- Sb2TeSe2 in R3m, Mg replacing Sb: a hydrogen-like model (on r2SCAN+rVV10's band mass) (remark: a hydrogen-like estimate) depth of the deepest CTL from the closest band edge 0.00 eV, Mg acceptor level above the valence band maximum 0.00 eV
- MgHg2S3 in Imm2, Co in an interstitial position: r2SCAN+rVV10, against HSE06's band edges depth of the deepest CTL from the closest band edge 0.18 eV
- ZrTiO4 in P21212, Co in an interstitial position: r2SCAN, against HSE06's band edges depth of the deepest CTL from the closest band edge 1.34 eV
- Ti3W2O12 in Pbcn, Cu in an interstitial position: r2SCAN, against HSE06's band edges depth of the deepest CTL from the closest band edge 1.61 eV